DFT results

Formula, Space group, Case, Theory, Remark, Result
GaAg2Sr2, "C2/c, No. 15", -, r2SCAN+rVV10, -, E_f -0.32 eV/atom
MnMgGe, "P4/nmm, No. 129", -, r²SCAN, -, magnetic moment per atom 0.00 Bohr magnetons per atom
SnPb2MgTe4, "P2/m, No. 10", "neutral Li interstitial, 32-atom cell, from the pure elements", HSE06, doubtful: it includes the strain energy of another functional's geometry, formation enthalpy -0.21 eV
Rb2MgZnF6, P4/mmm, -, r²SCAN, -, electric field gradient (EFG) Vzz at rubidium nuclei 0.193 ×10²¹ V/m²; ηQ(Rb) 0.87; modulus of the rubidium nuclear quadrupole coupling e²Qq/h 0.623 MHz; max. NQR freq. (Rb) 0.349 MHz; electric field gradient (EFG) Vzz at magnesium nuclei 0.131 ×10²¹ V/m²; ηQ(Mg) 0.00